According to r2SCAN+rVV10 with HSE06 band edges, P63/mmc SrAgP(10-12) on I-42d CdGeAs2(110) has a valence band step from CdGeAs₂ to SrAgP of 0.23 eV and a conduction band step from CdGeAs₂ to SrAgP of 0.71 eV. At the r2SCAN+rVV10 level, K₂Th₂SnTe₆ (C2/m) shows an E_form of -1.2 eV atom⁻¹. According to HSE06, a substitutional Cl impurity at the O site in cuspidine-type Pr₄Ga₂O₉ (site 4e at 0.42 0.0 0.11) (remark: 4f levels left out) has a (+1/-1) defect level above the top of the valence band of 4.36 eV and a (+1/-1) defect level below the bottom of the conduction band of 0.79 eV. At the r2SCAN+rVV10 level, Ba2AgS2I2 (I4/mmm) shows a volume of 32 Å3/atom.